DFT results

compound  space group  theory  unit-cell volume (14 atoms) [Å³]
SnSb2Te4  I-4m2  PBEsol  456.0